{"formula": "hexagonal WMoCo2P4", "sg": "P-6m2", "xc": "r2SCAN", "states at the Fermi level [per eV per atom]": 0.46}